First-principles data

[DFT-r2SCAN] Ca2RhAu [P4/mmm]: resistivity–mean free path product along the worst axis = 23.4 ×10⁻¹⁶ Ω m²
[DFT-r2SCAN] Cu4ScSe4 [I-42m]: resistivity–mean free path product along the worst axis = 25.5 ×10⁻¹⁶ Ω m²
[DFT-r2SCAN] BaAu4Sn4 [C2/m]: resistivity–mean free path product along the worst axis = 30.1 ×10⁻¹⁶ Ω m²
[DFT-r2SCAN] TiCoNi [P-3m1]: resistivity–mean free path product along the worst axis = 15.1 ×10⁻¹⁶ Ω m², transport spin polarization = 76 %
[DFT-r2SCAN] ZrTaMo [Imma]: resistivity–mean free path product along the worst axis = 13.2 ×10⁻¹⁶ Ω m²
[DFT-r2SCAN] Mg7Pd2Zn2 [C2/m]: resistivity–mean free path product along the worst axis = 16.6 ×10⁻¹⁶ Ω m²
[DFT-r2SCAN] Ba2PdAg2 [C2/m]: resistivity–mean free path product along the worst axis = 38.3 ×10⁻¹⁶ Ω m²
[DFT-r2SCAN] Y2FeZnC [P4/mmm]: resistivity–mean free path product along the worst axis = 34.2 ×10⁻¹⁶ Ω m²